DFT results

At the SOGGA level, Ca2VO4 (Fd-3m) (remark: other calculations of this phase find no net moment) shows a total magnetic moment per formula unit of 1.00 Bohr magnetons. At the r²SCAN level, potassium plutonium nitride (KPuN2) (R-3m) shows a net moment of 3.0 μB/formula unit.